First-principles data

Ir / optB88-vdW / unit-cell volume (4 atoms) 58.40 Å³
Ge9SnSi2 in Cm / PET-OMat-S (machine-learned potential) / unit cell volume 580.4 Å³ / number of formula units Z 2
TaGe2 in I4/mmm / optB86b-vdW / unit cell volume 98.64 Å³ / number of formula units Z 2 / volume per atom 16.44 Å³
Ca2Zn4AlSn3 in C222 / r2SCAN meta-GGA / conventional cell volume (20 atoms) 440.1 Å³
V3MoRh6 in P21/m / r2SCAN meta-GGA / cell volume V 274.4 Å³ / number of formula units Z 2
PtSi in Pm-3m / r2SCAN meta-GGA / volume of the conventional unit cell (Z = 1) 28.56 Å³
rock salt TiC in Fm-3m / MACE-MPA-0 (machine-learned potential) / conventional cell volume 81.32 Å³ / number of atoms in the cell 8
hexagonal WC / revTPSS / unit-cell volume 20.64 Å³ / number of atoms in the cell 2